r2SCAN run on iron zirconium fluoride (Fe3ZrF13) (R-3m) finished: theoretical density = 3.25 g cm⁻³, energy relative to competing phases = 59 meV atom⁻¹, cohesion energy = 4.81 eV per atom